| Compound | Symmetry | Method | Remark | Result |
|---|---|---|---|---|
| MoSi2–BeTe(001) interface | - | r²SCAN with HSE06 band edges | this method failed a lab check: a barrier's change between two contacts on one III–V crystal; this method failed a lab check: a barrier's change between two nitrides or other such compounds on Si or Ge | electron barrier height 2.16 eV; hole barrier height 0.244 eV |
| SrMgAgSi2 | I-4m2 | DFT-r2SCAN | - | ⟨V_Bader⟩(Sr) 18.8 Å3; ⟨V_Bader⟩(Mg) 6.6 Å3; ⟨V_Bader⟩(Ag) 24.2 Å3; ⟨V_Bader⟩(Si) 27.8 Å3 |